With r2SCAN, we obtain for Mg4Rh3Ag intermetallic (space group I4/mmm, no. 139) a G of 57.7 GPa, a Young's modulus of elasticity of 148 GPa, a Poisson's ratio (μ) of 0.28, a D_calc of 6.95 g/cm³, an incompressibility K of 112 GPa and an AU of 0.34.